{"formula": "Rb₂WO₄ (rubidium tungstate)", "sg": "Fd3̄m", "xc": "r2SCAN", "magnetic moment per formula unit [μB]": 0.00}
{"formula": "Mn₆Ta₃ZrHf₂", "sg": "Cmmm", "xc": "optB88-vdW", "remark": "another spin order may be lower", "magnetic moment per formula unit [μB]": 0.74}
{"formula": "CdLi₂GeO₄", "sg": "P2₁", "xc": "HSEsol", "magnetic moment per formula unit [μB]": 0.00}
{"formula": "ReSc₂B₃", "sg": "Cmcm", "xc": "r2SCAN", "magnetic moment per formula unit [μB]": 0.00}
{"formula": "UFe4C4", "sg": "I4/m", "xc": "optB88-vdW", "remark": "another spin order may be lower", "magnetic moment per formula unit [μB]": 3.65}
{"formula": "CdCuAgSiTe₄", "sg": "I4̄", "xc": "r2SCAN", "magnetic moment per formula unit [μB]": 0.00}
{"formula": "Ra3Y2Cu2PtO10", "sg": "C2/m", "xc": "r2SCAN", "magnetic moment per formula unit [μB]": 0.00}
{"formula": "HgPtRbCs", "sg": "F4̄3m", "xc": "r2SCAN", "magnetic moment per formula unit [μB]": 0.00}
{"formula": "HgMn3Te4", "sg": "P-3m1", "xc": "r2SCAN+rVV10", "remark": "another spin order may be lower", "magnetic moment per formula unit [μB]": 12.22}
{"formula": "AlGe₂O₆H", "sg": "Pmn2₁", "xc": "r2SCAN", "magnetic moment per formula unit [μB]": 0.00}
{"formula": "LaHfO₂N (lanthanum hafnium oxynitride)", "sg": "P2₁2₁2₁", "xc": "HSE06+D3", "magnetic moment per formula unit [μB]": 0.00}
{"formula": "Al₂La₂SrO₇", "sg": "Cmcm", "xc": "r2SCAN", "magnetic moment per formula unit [μB]": 0.00}
{"formula": "Cs₅S₂Cl", "sg": "I4/mcm", "xc": "r2SCAN+rVV10", "magnetic moment per formula unit [μB]": 0.00}
{"formula": "PdNi₄Ti", "sg": "F4̄3m", "xc": "r2SCAN", "magnetic moment per formula unit [μB]": 1.17}
{"formula": "Mg4NiRh6As6", "sg": "I-4m2", "xc": "r2SCAN", "magnetic moment per formula unit [μB]": 0.00}
{"formula": "Cr₂Cu₂Sr₂TeS₅", "sg": "Pm", "xc": "HSE06", "remark": "another spin order may be lower", "magnetic moment per formula unit [μB]": 6.0}
{"formula": "Pt₃Co₃Fe₂", "sg": "P4mm", "xc": "RPBE", "remark": "another spin order may be lower", "magnetic moment per formula unit [μB]": 11.87}
{"formula": "VRhSr₂O₆", "sg": "Fm3̄m", "xc": "PBE+U", "magnetic moment per formula unit [μB]": 0.00}
{"formula": "VPd", "sg": "Pm3̄m", "xc": "LDA", "remark": "another spin order may be lower", "magnetic moment per formula unit [μB]": 1.72}
{"formula": "InFe3Ga2O9", "sg": "Cmcm", "xc": "r2SCAN", "magnetic moment per formula unit [μB]": 0.00}
{"formula": "Zr2AlSi2", "sg": "P4/mbm", "xc": "r2SCAN", "magnetic moment per formula unit [μB]": 0.00}
{"formula": "W₂P₄TeSe₃", "sg": "Pm", "xc": "r2SCAN+rVV10", "magnetic moment per formula unit [μB]": 0.00}
{"formula": "rock-salt VC", "sg": "Fm-3m", "xc": "r2SCAN", "magnetic moment per formula unit [μB]": 0.00}
{"formula": "Hf5BSb3", "sg": "P63/mcm", "xc": "r2SCAN", "magnetic moment per formula unit [μB]": 0.00}
{"formula": "NbReS3Se", "sg": "P3m1", "xc": "r2SCAN", "remark": "another spin order may be lower", "magnetic moment per formula unit [μB]": 0.98}
{"formula": "Mn₂Ge", "sg": "I4/mmm", "xc": "HSE06", "remark": "doubtful: the cells may be in different spin or electronic states, so their differences needn't come from the stated change", "magnetic moment per formula unit [μB]": 6.68}
{"formula": "Bi₃Y₄Sr₂O₄Te", "sg": "P4/mmm", "xc": "r2SCAN", "magnetic moment per formula unit [μB]": 0.00}
{"formula": "Ag₂EuSiSe₄", "sg": "I222", "xc": "r2SCAN+rVV10", "magnetic moment per formula unit [μB]": 0.00}
{"formula": "MoZrGe", "sg": "Pnma", "xc": "r2SCAN+rVV10", "magnetic moment per formula unit [μB]": 0.00}
{"formula": "Ga₂CuRh", "sg": "P4₂22", "xc": "r2SCAN+rVV10", "magnetic moment per formula unit [μB]": 0.00}
{"formula": "PbHgRh", "sg": "P4/mbm", "xc": "r2SCAN+rVV10", "magnetic moment per formula unit [μB]": 0.00}
{"formula": "WRuO₄N", "sg": "P4̄2₁m", "xc": "r2SCAN+rVV10", "magnetic moment per formula unit [μB]": 0.00}